formula; space group; system; theory; result
La2Ag3ZnAl4; P-4m2, No. 115; -; r2SCAN; "imaginary part of the dielectric constant due to interband transitions at 3 eV 8.9; imaginary part of the dielectric constant due to interband transitions at 5 eV 7.7"
VCrIr3Mn3; P-6m2; -; PBEsol; "elastic modulus C33 584.7 GPa; elastic modulus C44 161.2 GPa; VRH Poisson's ratio 0.279; longitudinal acoustic velocity (polycrystalline average) 6.186 km/s; isotropic aggregate V_S 3.425 km/s; Debye temperature derived from elastic moduli 492.6 K"
UMnB4; Pbam; -; r2SCAN; density of states at the Fermi energy including spin-orbit interaction 0.48 per eV per atom
Ca2Cu2Te3; P-1, No. 2; NM calculation; r2SCAN; "ρ 5.17 g/cm³; E_coh 3.79 eV/atom; total DOS at the Fermi energy 0.049 per eV per atom"